| Compound | Symmetry | Functional | Remark | Result |
|---|---|---|---|---|
| SrZnOSe | Cmc21 | DFT-r2SCAN | signs depend on the cell's orientation | ions' part of the Pockels coefficient (r33) -0.85 pm/V; ions' part of the Pockels coefficient (r23) -0.95 pm/V; ions' part of the Pockels coefficient (r51) 0.33 pm/V; ions' part of the Pockels coefficient (r13) 0.33 pm/V; ions' part of the Pockels coefficient (r42) -0.64 pm/V |
| Ba2Ti6O11N2 | Cm, monoclinic | DFT-r2SCAN | signs depend on the cell's orientation | ions' part of the Pockels coefficient (r13) 5.43 pm/V; ions' part of the Pockels coefficient (r33) 4.23 pm/V; ions' part of the Pockels coefficient (r62) -2.67 pm/V; ions' part of the Pockels coefficient (r51) 2.00 pm/V; ions' part of the Pockels coefficient (r53) -1.53 pm/V; ions' part of the Pockels coefficient (r11) 1.23 pm/V |
| ZnTeO4 | Pnc2 | DFT-r2SCAN | signs depend on the cell's orientation | ions' part of the Pockels coefficient (r51) -0.30 pm/V; ions' part of the Pockels coefficient (r42) -0.27 pm/V; ions' part of the Pockels coefficient (r13) 0.01 pm/V; ions' part of the Pockels coefficient (r23) 0.24 pm/V; ions' part of the Pockels coefficient (r33) -0.51 pm/V |
| Ag2BiAlS4 | Pmn21 | DFT-r2SCAN | signs depend on the cell's orientation | ions' part of the Pockels coefficient (r51) 3.77 pm/V; ions' part of the Pockels coefficient (r13) 0.72 pm/V; ions' part of the Pockels coefficient (r42) 0.71 pm/V; ions' part of the Pockels coefficient (r23) 0.17 pm/V; ions' part of the Pockels coefficient (r33) 1.89 pm/V |
| La2Zr2O7 | Cmc21 | DFT-r2SCAN | signs depend on the cell's orientation | ions' part of the Pockels coefficient (r13) 4.03 pm/V; ions' part of the Pockels coefficient (r23) 3.53 pm/V; ions' part of the Pockels coefficient (r51) 0.31 pm/V; ions' part of the Pockels coefficient (r33) 0.45 pm/V; ions' part of the Pockels coefficient (r42) 0.02 pm/V |
| Ag3MoO3F3 | R3, rhombohedral | DFT-r2SCAN | signs depend on the cell's orientation | ions' part of the Pockels coefficient (r33) 4.41 pm/V; ions' part of the Pockels coefficient (r22) 1.91 pm/V; ions' part of the Pockels coefficient (r13) 2.60 pm/V; ions' part of the Pockels coefficient (r51) -0.01 pm/V; ions' part of the Pockels coefficient (r41) 1.09 pm/V; ions' part of the Pockels coefficient (r11) 0.79 pm/V |
| Ca2MoO5 | C2, monoclinic | DFT-r2SCAN | signs depend on the cell's orientation | ions' part of the Pockels coefficient (r61) 1.47 pm/V; ions' part of the Pockels coefficient (r32) 0.52 pm/V; ions' part of the Pockels coefficient (r43) 0.41 pm/V; ions' part of the Pockels coefficient (r22) 2.25 pm/V; ions' part of the Pockels coefficient (r12) -0.20 pm/V; ions' part of the Pockels coefficient (r52) -0.19 pm/V |
| langasite-type Ba3Zn3(TeO6)(PO4)2 | - | DFT-r2SCAN | signs depend on the cell's orientation | ions' part of the Pockels coefficient (r11) 0.52 pm/V; ions' part of the Pockels coefficient (r41) -0.45 pm/V |
| CaZnOS | P63mc, hexagonal | DFT-r2SCAN | signs depend on the cell's orientation | ions' part of the Pockels coefficient (r33) 1.86 pm/V; ions' part of the Pockels coefficient (r13) 0.50 pm/V; ions' part of the Pockels coefficient (r51) 0.27 pm/V |
| Si3As4 | P-43m, cubic | DFT-r2SCAN | signs depend on the cell's orientation | ions' part of the Pockels coefficient (r41) 0.33 pm/V |
| ZnSc2GeO6 | R3 | DFT-r2SCAN | signs depend on the cell's orientation | ions' part of the Pockels coefficient (r13) -2.18 pm/V; ions' part of the Pockels coefficient (r51) -0.75 pm/V; ions' part of the Pockels coefficient (r22) -0.90 pm/V; ions' part of the Pockels coefficient (r11) -0.60 pm/V; ions' part of the Pockels coefficient (r33) -0.17 pm/V; ions' part of the Pockels coefficient (r41) -0.09 pm/V |
| ordered Mg0.5Cd0.5S | R3m, rhombohedral | DFT-r2SCAN | signs depend on the cell's orientation | ions' part of the Pockels coefficient (r22) -0.44 pm/V; ions' part of the Pockels coefficient (r33) -0.03 pm/V; ions' part of the Pockels coefficient (r13) -0.41 pm/V; ions' part of the Pockels coefficient (r51) -0.32 pm/V |
| ZnInGaTeSe3 | P1, triclinic | r²SCAN and r²SCAN+rVV10 | signs depend on the cell's orientation | ions' part of the Pockels coefficient (r52) 0.71 pm/V; ions' part of the Pockels coefficient (r41) 0.69 pm/V; ions' part of the Pockels coefficient (r63) 0.25 pm/V; ions' part of the Pockels coefficient (r22) 0.39 pm/V; ions' part of the Pockels coefficient (r43) 0.46 pm/V; ions' part of the Pockels coefficient (r23) -0.18 pm/V |
| Ag3SnF7 | Cm | DFT-r2SCAN | signs depend on the cell's orientation | ions' part of the Pockels coefficient (r11) 0.41 pm/V; ions' part of the Pockels coefficient (r51) -0.34 pm/V; ions' part of the Pockels coefficient (r23) 2.02 pm/V; ions' part of the Pockels coefficient (r42) -0.78 pm/V; ions' part of the Pockels coefficient (r21) 0.40 pm/V; ions' part of the Pockels coefficient (r62) -1.50 pm/V |
| BaAl4S7 | Pmn21, orthorhombic | DFT-r2SCAN | signs depend on the cell's orientation | ions' part of the Pockels coefficient (r33) 1.50 pm/V; ions' part of the Pockels coefficient (r13) -0.78 pm/V; ions' part of the Pockels coefficient (r23) -0.32 pm/V; ions' part of the Pockels coefficient (r51) -0.07 pm/V; ions' part of the Pockels coefficient (r42) -0.10 pm/V |
| BaGa2Se4 | I422 | r²SCAN and r²SCAN+rVV10 | signs depend on the cell's orientation | ions' part of the Pockels coefficient (r41) -0.27 pm/V |
| In2TeSe2 | I41md, tetragonal | r²SCAN and r²SCAN+rVV10 | signs depend on the cell's orientation | ions' part of the Pockels coefficient (r33) -0.47 pm/V; ions' part of the Pockels coefficient (r51) -1.16 pm/V; ions' part of the Pockels coefficient (r13) -0.02 pm/V |
| wurtz-stannite Li2CdSnS4 | - | DFT-r2SCAN | signs depend on the cell's orientation | ions' part of the Pockels coefficient (r33) 0.12 pm/V; ions' part of the Pockels coefficient (r23) -0.48 pm/V; ions' part of the Pockels coefficient (r51) -0.46 pm/V; ions' part of the Pockels coefficient (r42) 0.15 pm/V; ions' part of the Pockels coefficient (r13) 0.05 pm/V |
| Ag2CuPS4 | I-4, tetragonal | DFT-r2SCAN | signs depend on the cell's orientation | ions' part of the Pockels coefficient (r63) -0.84 pm/V; ions' part of the Pockels coefficient (r13) -0.01 pm/V; ions' part of the Pockels coefficient (r41) -0.08 pm/V; ions' part of the Pockels coefficient (r51) 0.63 pm/V |
| Ca4LaO(BO3)3 | Cm | DFT-r2SCAN | signs depend on the cell's orientation | ions' part of the Pockels coefficient (r42) -1.65 pm/V; ions' part of the Pockels coefficient (r33) 0.98 pm/V; ions' part of the Pockels coefficient (r21) -0.49 pm/V; ions' part of the Pockels coefficient (r31) 0.72 pm/V; ions' part of the Pockels coefficient (r53) 0.68 pm/V; ions' part of the Pockels coefficient (r11) 0.73 pm/V |
| chalcopyrite AgAlSe2 | I-42d | DFT-r2SCAN | signs depend on the cell's orientation | ions' part of the Pockels coefficient (r41) -1.06 pm/V; ions' part of the Pockels coefficient (r63) -0.89 pm/V |
| tetragonal AgGaS2 | - | DFT-r2SCAN | signs depend on the cell's orientation | ions' part of the Pockels coefficient (r41) -1.36 pm/V; ions' part of the Pockels coefficient (r63) -1.38 pm/V |